BaCuP (P213) / r²SCAN / E(VB) − E(VB−1) 0.00 eV
BaSr3Sn2 (Pmc21) / r²SCAN / E(VB) − E(VB−1) 0.02 eV
La6RuBr10 (P-1) / r²SCAN+rVV10 / E(VB) − E(VB−1) 0.11 eV
Ag3VO4 (C2/c) / r²SCAN / E(VB) − E(VB−1) 0.37 eV
tetragonal SrLa2Te4 (#122) / r²SCAN+rVV10 / E(VB) − E(VB−1) 0.00 eV
rhombohedral KPt2Te3 (#166) / r²SCAN+rVV10 / E(VB) − E(VB−1) 0.40 eV
triclinic C6H7N2NaO6 (#2) / r²SCAN+rVV10 / E(VB) − E(VB−1) 0.00 eV
triclinic Li6Ni2O7 (#2) / r²SCAN+U / E(VB) − E(VB−1) 0.23 eV
monoclinic TcC4H6S4 (#12) / r²SCAN+rVV10 / E(VB) − E(VB−1) 0.02 eV
RaBe2Si2O7 (Pmn21) / r²SCAN / E(VB) − E(VB−1) 0.00 eV
monoclinic K2CeCu2Se4 (#12) / r²SCAN+rVV10 / E(VB) − E(VB−1) 0.31 eV
monoclinic Tl2RaBr8 (#12) / r²SCAN+rVV10 / E(VB) − E(VB−1) 0.05 eV
chalcopyrite CuGaTe2 (I-42d) / r²SCAN+rVV10 / E(VB) − E(VB−1) 0.00 eV
monoclinic ZnSeF (#5) / r²SCAN / E(VB) − E(VB−1) 0.08 eV
orthorhombic Ba2V2TeO10 (#61) / r²SCAN / E(VB) − E(VB−1) 0.00 eV
rhombohedral Tl2SrV2O7 (#155) / r²SCAN / E(VB) − E(VB−1) 1.08 eV